Calculated properties

We ran DFT (r2SCAN) on Sc4MgGe4 [Pnma] and found that its field gradient Vzz (Mg) is -1.05 ×10²¹ V/m², its field gradient's asymmetry (Mg) is 0.63, its quadrupole coupling size (Mg) is 5.08 MHz and its highest NQR line (Mg) is 1.43 MHz.